DFT results

compound & space group & functional & result \\
\hline
ordered Ti₂Ga₀.₅Al₀.₅ & P4/mmm, #123 & r²SCAN & E_hull 62 meV per atom; cohesive energy per atom 4.54 eV per atom; density of states at the Fermi energy 0.55 per eV per atom; γ_band 3.90 mJ/(mol K²); ρ_calc 4.87 g/cm3 \\
barium copper arsenide (BaCu₆As₄) & I4/mmm, #139 & r²SCAN & E_hull 42 meV per atom; cohesive energy per atom 3.63 eV per atom; density of states at the Fermi energy 0.42 per eV per atom; γ_band 11.0 mJ/(mol K²); ρ_calc 6.91 g/cm3 \\
W-Cr-Rh-Ir compound WCrRhIr & Pmmm, #47 & r²SCAN & E_hull 65 meV per atom; cohesive energy per atom 6.18 eV per atom; density of states at the Fermi energy 0.46 per eV per atom; γ_band 4.40 mJ/(mol K²); ρ_calc 15.76 g/cm3; formation energy per atom including spin-orbit coupling -0.169 eV per atom \\
Y-Fe-Co compound YFe₂Co & R3̄m, #166 & r²SCAN & E_hull 56 meV per atom; cohesive energy per atom 4.61 eV per atom; density of states at the Fermi energy 0.46 per eV per atom; γ_band 4.36 mJ/(mol K²); ρ_calc 6.96 g/cm3 \\
hafnium nickel silicide (Hf₂Ni₂Si₃) & Cmcm, #63 & r²SCAN & E_hull 52 meV per atom; cohesive energy per atom 5.91 eV per atom; density of states at the Fermi energy 0.36 per eV per atom; γ_band 5.88 mJ/(mol K²); ρ_calc 9.26 g/cm3; formation energy per atom including spin-orbit coupling -0.758 eV per atom \\
antiperovskite InSc₃B & - & r²SCAN & E_hull 83 meV per atom; cohesive energy per atom 4.62 eV per atom; density of states at the Fermi energy 0.83 per eV per atom; γ_band 9.85 mJ/(mol K²); ρ_calc 4.22 g/cm3 \\
FePt3O8 & P63mc & r²SCAN & E_hull 94 meV per atom; cohesive energy per atom 4.43 eV per atom; density of states at the Fermi energy 0.18 per eV per atom; γ_band 5.2 mJ/(mol K²); ρ_calc 9.09 g/cm3; formation energy per atom including spin-orbit coupling -0.753 eV per atom \\
Mg3Ag4Al2 & C2/m & r²SCAN & E_hull 32 meV per atom; cohesive energy per atom 2.78 eV per atom; density of states at the Fermi energy 0.22 per eV per atom; γ_band 4.68 mJ/(mol K²); ρ_calc 5.76 g/cm3 \\